| Formula | Symmetry | Method | Result |
|---|---|---|---|
| Cs2FI | No. 127 | DFT-PBEsol | cell volume 313.7 Å³; number of atoms in the cell 8 |
| beryllium chloride | No. 160 | r2SCAN+rVV10 | cell volume (hexagonal axes, Z = 3) 173.6 Å³ |